Computed values

[the Bethe-Salpeter equation (on r²SCAN's bands)] ScOBr [Cmcm]: Bethe-Salpeter binding energy E_b of the first singlet exciton = 0.879 eV, energy of the first bright exciton relative to the lowest singlet exciton = 1 meV, total oscillator strength of the first bright excitonic transition = 2.29 per nm³, oscillator strength of the first bright exciton along its strongest polarization direction = 6.9 per nm³, E(S_1) − E(T_1) = 94.8 meV
[GFN1-xTB (tight binding)] beta-carborundum, ε_biax = -1.2% in the (001) plane: computed minimum direct band gap = 3.841 eV; vs experiment: unstrained SiC (3C, F-43m): smallest direct gap 6.0 eV (298 K)
[r2SCAN meta-GGA] trigonal Na3BaCaN [P3m1]: magnetization M = 0.0 μ_B/atom
[HSE06 hybrid DFT] Fr2TaOF5 [P21/m]: computed band-gap energy = 6.7 eV
[the Bethe-Salpeter equation (on r²SCAN's bands)] rhombohedral Hg3(SO4)S2 [R3m]: Bethe-Salpeter binding energy E_b of the first singlet exciton = 0.720 eV, energy of the first bright exciton relative to the lowest singlet exciton = 0.000 meV, total oscillator strength of the first bright excitonic transition = 0.14 per nm³, oscillator strength of the first bright exciton along its strongest polarization direction = 0.2 per nm³, E(S_1) − E(T_1) = 44.3 meV
[r2SCAN meta-GGA] orthorhombic Sc2PtSi [Amm2]: magnetization M = 0.0 μ_B/atom
[DFT (PBE)] Li2YSi [Cmcm]: density = 2.96 g/cc, E_coh per atom = 3.34 eV per atom, total density of states (TDOS) at E_F = 0.62 per eV per atom
[PBEsol, harmonic] Nd2InGe2 [P4/mbm]: highest phonon frequency calculated with PBEsol = 221 cm^-1, most negative imaginary-mode wavenumber calculated with the PBEsol functional (0 if none) = 0 cm^-1, lowest non-acoustic phonon frequency at Γ using the PBEsol functional (negative values denote imaginary modes) = 67 cm^-1, mean vibration frequency ⟨ω⟩ of germanium atoms with the PBEsol functional = 145 cm^-1, PBEsol rms displacement of Ge along one axis at 298 K = 0.092 Å, PBEsol rms displacement of Ge along one axis at 0 K = 0.0431 Å
[optB88-vdW] tetragonal InAl2P3(100) slab [I-4m2], slab thickness = 4.0 Å: surface IP = 6.0 eV
[r²SCAN+rVV10] BaLa2W2O3N4 [I4/mmm]: mean atomic volume = 14 A^3/atom
[DFT (PBEsol)] hexagonal ordered Ta0.5Nb0.5C [P6_3/mmc]: minimum eigenvalue of the electron-phonon resistivity tensor ρ_e-ph at room temperature = 27.01 uOhm cm, resistivity anisotropy ρ_max/ρ_min = 1.28, 300 K nanowire resistivity for a square cross section 8 nm on a side = 49.9 uOhm cm
[r²SCAN+U] monoclinic BaCo2O4 [P2_1/m]: density = 6.14 g/cc
[DFT (PBE)] trigonal Tl2ThCl6 [P-3m1]: density = 4.32 g/cc, E_coh per atom = 3.81 eV per atom
[r²SCAN with independent particles and G0W0's gap, at 589 nm] monoclinic magnesium disulfate [P2_1], gap: G0W0, wavelength: 589, thickness: 500: refractive index n at 589 nm (below the direct band gap) = 1.49, optical birefringence at λ = 589 nm (provided ħω is below the direct bandgap) = 0.007
[DFT (PBE)] orthorhombic lithium orthomolybdate [Pmn2_1]: density = 2.92 g/cc, ΔE vs. competing phases = 34 meV atom⁻¹, E_coh per atom = 5.32 eV per atom; vs experiment: Li2MoO4 (R-3): density 3.03 g/cm³ (single crystal)
[PBEsol] HfO2: the (−111) surface of monoclinic HfO2 with 2 F and 1 H added, structure eb3c7d: energy change from the start = -1.44 eV